When O6Ta2Ti(001) (P4_2/mnm, No. 136) (4.4 Å thin film) is calculated with r2SCAN+rVV10, the maximum spin magnetic moment on a single atom is 0.000 μ_B.
We ran MS-B86bl on C4HgN4NiS4 (I-4, No. 82) and found that its maximum spin magnetic moment on a single atom is 1.620 μ_B.
When nickel(III) fluoride (NiF3) (R-3, No. 148) is calculated with LDA, the maximum spin magnetic moment on a single atom is 1.214 μ_B.
We ran MS2 on Li2MnSe4Si (I-42m, No. 121) and found that its maximum spin magnetic moment on a single atom is 4.293 μ_B.
When F6MnNa2 (P-31m, No. 162) (ferromagnetic) is calculated with LDA, the maximum spin magnetic moment on a single atom is 2.818 μ_B.
When MoTe4V (P-3m1, No. 164) is calculated with LDA (remark: doubtful: the moment doesn't fit the electron count, so bands are partly filled on this k-mesh), the maximum spin magnetic moment on a single atom is 1.211 μ_B.
When AuCoNa2O4 (Pm, No. 6) is calculated with PBEsol, the maximum spin magnetic moment on a single atom is 1.453 μ_B.
When O6Ta2V (P4_2/mnm, No. 136) (-1% isotropic strain within the (100) plane) is calculated with HSE06 (remark: not the ground state), the maximum spin magnetic moment on a single atom is 2.524 μ_B.
When FMnSe (P3m1, No. 156) ([11-20], [1-100] shear strain component = +1.5%) is calculated with HSEsol, the maximum spin magnetic moment on a single atom is 4.154 μ_B.
We ran rev-vdW-DF2 on Cl12ReTe2 (P-1, No. 2) (uniaxial strain ε = +2.4% along [001]) and found that its maximum spin magnetic moment on a single atom is 2.190 μ_B, its strain-induced change in total energy is 0.566 meV/atom and its uniaxial stress (+ tensile, − compressive) is 0.427 GPa.
When LaMnOTe2 (C2/m) is calculated with HSE06, the maximum spin magnetic moment on a single atom is 4.372 μ_B.
When FeCuAl (P4/nmm) (spins up-up-down-down) is calculated with WC, the maximum spin magnetic moment on a single atom is 1.664 μ_B.
When a (110) thin film of Cr2Mg2O7 (thickness ≈ 15 Å, indices referred to the ordered cell) is calculated with r2SCAN, the maximum spin magnetic moment on a single atom is 1.474 μ_B.
We ran r2SCAN on Fe6GeO8 (Fm-3m, No. 225) (P = 6 GPa) and found that its maximum spin magnetic moment on a single atom is 2.024 μ_B.
We ran HSE06 on Br3FeH4N (P6_3, No. 173) and found that its maximum spin magnetic moment on a single atom is 3.634 μ_B.
When CsF5KMoO (Imm2, No. 44) (+2% isotropic strain within the (010) plane) is calculated with HSE06, the maximum spin magnetic moment on a single atom is 0.909 μ_B, the strain-induced change in total energy is 0.040 meV/atom and the avg. in-plane stress (+ = tension) is 0.253 GPa.